| formula | space group | functional | result |
|---|---|---|---|
| Mg3PtGa3Ge2 | P-62m | DFT (PBEsol) | volume of the unit cell (Z = 1) 157.6 Å³ |
| Zn16GeSi7O32 | Cm | r2SCANh | unit cell volume 1390 Å³; number of formula units Z 2 |
| thallium hexachlorostannate | Fm-3m | PET-MAD-S 1.6 (machine-learned potential) | cell volume (Z = 4) 1008 Å³ |
| Zr4Pt4SiGe3 | Pm | PET-OMat-S (machine-learned potential) | volume of the unit cell 206.2 Å³; number of formula units Z 1; volume per atom 17.18 Å³ |
| LaCrSbO6 | Cc | r2SCANh | unit-cell volume 475.9 Å³; number of atoms in the cell 36 |
| antifluorite dirubidium sulfide | Fm-3m | DFT (PBE) | volume of the conventional unit cell 480.8 Å³; number of formula units Z 4 |
| Zr2TiC3 | I4/mmm | PET-OMat-S (machine-learned potential) | unit-cell volume (12 atoms) 146.5 Å³ |
| Pd2Ni3 | I4/mmm | DFT (PBE) | conventional cell volume (Z = 2) 127.6 Å³ |
| CoPd | Cmcm | DFT (r2SCAN) | volume of the conventional unit cell 105.0 Å³; number of formula units Z 4 |
| TaVNb2Se10 | Pm | PET-MAD-S 1.6 (machine-learned potential) | cell volume V 421.3 Å³; number of atoms in the cell 14 |
| AlSnGe2C3N | Pm | hybrid DFT (HSE06) | cell volume (8 atoms) 100.6 Å³ |
| Co2RuNi2Si10 | Imm2 | GFN1-xTB (tight binding) | volume of the unit cell (Z = 2) 438.3 Å³ |
| BaPb5Te6 | C2/m | r2SCAN+rVV10 | cell volume V (Z = 2) 856.8 Å³ |
| SbNbO4 | Cmmm | SevenNet-0 (machine-learned potential) | unit-cell volume (Z = 2) 166.7 Å³ |
| Ag4CuAuIn2 | Pmm2 | DFT (r2SCAN) | cell volume V (Z = 1) 141.4 Å³ |
| Ti6MnCu4Cd2 | I4/mmm | DFT (r2SCAN) | volume of the unit cell 393.9 Å³; number of atoms in the cell 26 |